r2SCAN meta-GGA gives LaZrSi [P4/nmm] a volume of the conventional unit cell (6 atoms) of 150.7 Å³.

PBE0 gives RbSbF6 [R-3] a volume of the conventional unit cell (hexagonal axes, 24 atoms) of 425.5 Å³.

r2SCAN meta-GGA predicts that Ca4TlPb3 [P4/mmm] has a volume of the conventional unit cell of 237.6 Å³ and a number of atoms in the cell of 8.

r2SCAN+U predicts that CoVO4 [Cmcm] has a volume of the conventional unit cell of 255.4 Å³, a number of atoms in the cell of 24 and a volume per atom of 10.64 Å³.